Computed values

crystal	space group	method	result
WPt2Au	P4/mmm	r²SCAN	formation energy -0.21 eV per atom
PdNb2Ta	Cmmm	r²SCAN	nearest neighbours (Nb–Pd) 2.77 Å; nearest neighbours (Ta–Ta) 2.80 Å
α-Sr2P2O7	-	HSE	computed least direct gap 6.99 eV; computed band gap with spin-orbit coupling 6.99 eV
Ca6MgIn	I4/mmm	r²SCAN	electrons per atom (filled shells, In 5s) 1.7; band centre from the Fermi level (filled shells, In 5s) -5.16 eV; electrons per atom (filled shells, In 5p) 3.8; band centre from the Fermi level (filled shells, In 5p) -1.26 eV